Simulation summary

We ran DFT-r2SCAN on Cu2In2SeS3 in C2 and found that its Cu phonon band center is 110 1/cm, its In phonon band center is 123 1/cm, its Se phonon band center is 156 1/cm and its S phonon band center is 261 1/cm. We ran r2SCAN+rVV10 on monoclinic AgPSe3 in C2/m and found that its Ag phonon band center is 63 1/cm, its P phonon band center is 352 1/cm and its Se phonon band center is 133 1/cm. We ran r2SCAN+rVV10 on rhombohedral nickel thiophosphate in R-3 and found that its Ni phonon band center is 156 1/cm, its P phonon band center is 413 1/cm and its S phonon band center is 261 1/cm. We ran DFT-r2SCAN on monoclinic InF2 in C2/c and found that its In phonon band center is 124 1/cm and its F phonon band center is 252 1/cm.